Computed values

Task: estimate the r2SCAN+U result for FeSeO4 (Cmcm, orthorhombic).
Answer: calculated direct gap Eg^dir 2.11 eV

Task: estimate the r2SCAN+rVV10 result for Y2Te2Se (Ibam, orthorhombic).
Answer: main component Vzz of the EFG tensor at Y -5.05 ×10²¹ V/m², quadrupole asymmetry parameter for yttrium 0.83, main component Vzz of the EFG tensor at Te 7.62 ×10²¹ V/m², quadrupole asymmetry parameter for tellurium 0.83, main component Vzz of the EFG tensor at Se -8.14 ×10²¹ V/m² and quadrupole asymmetry parameter for selenium 0.57

Q: What does r2SCAN+rVV10 with HSE06 band edges give for a bilayer with palladium disulfide on top of MoTeSe (remark: this method failed a lab check: barrier for holes)?
A: The band offset VBM(MoTeSe) − VBM(PdS2) is 0.452 eV.

Task: estimate the HISS result for ordered Zr0.2Ti0.8Se2 (P-3m1, trigonal) (remark: doubtful).
Answer: calculated direct band gap 1.005 eV